First-principles data

CrBe7Sn8Sb16 in I-4; HSEsol; unit cell volume (64 atoms): 1773 Å³
triiron silicide in Pm-3m; revTPSS; unit cell volume (Z = 1): 44.12 Å³